orthorhombic Cs2AgSb (Cmcm) by r²SCAN → cell volume (16 atoms) 680.2 Å³
Cd2ZnS3 (Imm2) by r²SCAN+rVV10 → cell volume 275.6 Å³, number of atoms in the cell 12, volume per atom 22.97 Å³
orthorhombic YNi2B2C (Fmmm) by r²SCAN → cell volume (24 atoms) 257.7 Å³
Ti2AlC MAX phase by LDA → cell volume (Z = 2) 106.2 Å³, volume per atom 13.28 Å³
rutile GeO2 by AM05 → cell volume 56.52 Å³, number of atoms in the cell 6, volume per atom 9.421 Å³
triclinic KMn8O16 (P-1) by r²SCAN+U → cell volume (Z = 1) 276.2 Å³, volume per atom 11.05 Å³
tetragonal Na2LiPSe4 (I-4) by r²SCAN → cell volume 397.3 Å³, number of formula units Z 2
chalcopyrite AgGaS2 (I-42d) by GGA-PBEsol → cell volume 335.1 Å³, number of formula units Z 4